At the DFT-r2SCAN level, GaZr16Si7 (I422) shows a total magnetic moment per atom of 0.0 μ_B/atom.

According to DFT-r2SCAN, InS (Pbca) has a density of 4.69 g cm⁻³, an energy relative to the most stable decomposition products of 8 meV atom⁻¹ and a cohesive energy E_c of 3.37 eV/atom. In the lab, InS (orthorhombic, Pnnm) shows a density of 5.2 g/cm³ (298 K).

At the DFT-r2SCAN level, Sn2O9P2 (Pnma) shows an average Bader volume per Sn atom of 9.9 Å^3, an average Bader volume per P atom of 2.8 Å^3 and an average Bader volume per O atom of 16.6 Å^3.

According to DFT-r2SCAN, RuFeHfSc (F-43m) has an average volume per atom of 16 Å³ per atom.

According to DFT-r2SCAN, TaIrO4 (I4_1md) has a B_0 of 265 GPa.

According to r2SCAN+rVV10, BiAgCsBr5 (C2/c) has a n(Bi 6p) per atom summed over filled states of 2.0, a n(Br 4p) per atom summed over filled states of 5.5 and an occupied Br 4p band centre relative to the VBM of -1.81 eV.

According to DFT-r2SCAN, AlFe3Y2 (R-3m) has a B_0 of 85 GPa.

At the DFT-PBEsol level, Cu3Au2Ca2 (C2/m) (uniaxially strained by +1.2% along [001]) shows an average volume per atom of 19 Å³ per atom.